Simulation summary

[r2SCAN+rVV10] CuC5NH5Cl3 (space group P-1): hole mass 7° off the c-axis = 18 mₑ, mh* (6° from a*) = 26 mₑ
[r2SCAN+U] K2GaV3O10 (space group Pna21): enthalpy of formation = -2.36 eV/atom
[r2SCAN+SOC] La3SnO6 (space group Cmc21), conduction electrons (remark: The undoped crystal's own electrons and holes change the coefficient by 10 μV/K or more up to 10²⁰ per cm³ at 300 K, up to 10²⁰ at 600 K and up to 10²¹ at 900 K, and the second set's often at heavier doping and lower temperature too. Those values, of which some even have their sign reversed, hang on the overlap, and on giving electrons and holes the same relaxation time. r2SCAN can close a real gap. HSE06 gives these bands no gap): Seebeck coefficient α for a doping density of 1e+18/cm³ at 300 K = 0 uV/K, Seebeck coefficient α for a doping density of 1e+19/cm³ at 300 K = -2 uV/K, Seebeck coefficient α for a doping density of 1e+20/cm³ at 300 K = -14 uV/K, Seebeck coefficient α for a doping density of 1e+21/cm³ at 300 K = 3 uV/K
[r2SCAN+U] K2NpBr4Cl2 (space group C2/m): distance between the nearest neptunium and chlorine atoms = 2.60 Å, distance between the nearest neptunium and bromine atoms = 2.77 Å, distance between the nearest potassium and chlorine atoms = 3.15 Å